compound	space group	system	method	ε(0)
Gd2Si2O7	P-1	-	r²SCAN and HSE06	13.4
strontium tin sulfide (Sr3SnS4)	Pmm2, orthorhombic	-	r²SCAN and r²SCAN+rVV10	26.6
CoC2N4H2	Pnnm, orthorhombic	-	r²SCAN and HSE06	5.6
Sr3Sc2O6	I4/mmm	-2.4% biaxial strain in the (001) plane	r2SCAN meta-GGA	19.0